DFT results

## Bi2Te3 (space group R3m)
r2SCAN+rVV10 and r2SCAN results
single-crystal elastic constant C11: 58.2 GPa
single-crystal elastic constant C12: 21.5 GPa
single-crystal elastic constant C13: 17.1 GPa
single-crystal elastic constant C33: 36.2 GPa
single-crystal elastic constant C44: 14.8 GPa
single-crystal elastic constant C14: 3.3 GPa

## BiYTe₃ (space group P2₁/m, #11)
r2SCAN+rVV10 results
single-crystal elastic constant C46: 4.6 GPa

## Nb₂ScO₆ (space group P4₂/mnm, #136)
DFT (r2SCAN) results
calculated energy gap: 0.00 eV

## W₂Zr (space group Fd3̄m, #227)
DFT (r2SCAN) results
plasma frequency: 4.6 eV
root-mean-square Fermi velocity: 0.62 ×10⁶ m/s
D(EF) including both spins: 0.39 per eV per atom
λ: 0.21
transport e-ph coupling strength (λtr): 0.21
phonon energy at which the cumulative transport electron-phonon coupling reaches half its total: 18 meV

## PuMn₃Cs₂F₁₂ (space group C2/m, #12)
r2SCAN+U results
transport spin polarization: 100 %

## Ga₂MgTe₄ (space group I4̄, #82), electrons as charge carriers
HSE06 with spin–orbit coupling results
Seebeck coefficient (1e+18 cm⁻³ doping, 300 K): -419 uV/K
Seebeck coefficient (1e+19 cm⁻³ doping, 300 K): -240 uV/K
Seebeck coefficient (1e+20 cm⁻³ doping, 300 K): -115 uV/K
Seebeck coefficient (1e+21 cm⁻³ doping, 300 K): -52 uV/K

## rock-salt TbAs(100)/tetragonal SmSF(001) interface
r2SCAN+rVV10 with HSE06 band edges results
remark: this method failed a lab check: a barrier's change between two metals on one substrate; 4f levels left out
n-SBH: -0.16 eV
p-SBH: 2.19 eV

## ordered Hf₀.₅Zr₀.₅O₂ (space group Pc, #7), yttrium–lanthanum defect pair (Y_Zr–La_Zr), modeled as an ordered alloy
DFT (r2SCAN) results
(2-/0) charge transition level above the VBM: 0.25 eV

## Nb₉O₂₅P (space group I4̄, #82), electrons as charge carriers
r2SCAN with spin–orbit coupling results
peak relaxation-time-normalized power factor at 300 K: 16 ×10¹⁰ W/(m K² s)
peak relaxation-time-normalized power factor at 600 K: 20 ×10¹⁰ W/(m K² s)
peak relaxation-time-normalized power factor at 900 K: 25 ×10¹⁰ W/(m K² s)

## monoclinic KLuW
DFT (r2SCAN) results
remark: has imaginary modes
most negative phonon frequency: -11 cm⁻¹
upper limit of the phonon spectrum: 949 cm⁻¹
frequency of the highest longitudinal optical (LO) mode at the Γ point: 944 cm⁻¹

## MgNi2Si2 (space group I4/mmm), (100) surface, 7.6 Å film
DFT (r2SCAN) results
specific surface energy: 1.47 J/m2

## ordered Zr₀.₂Ti₀.₈ (space group I4/m, #87)
DFT (r2SCAN) results
real dielectric function ε1(633 nm): -3.2
imaginary dielectric function ε2(633 nm): 19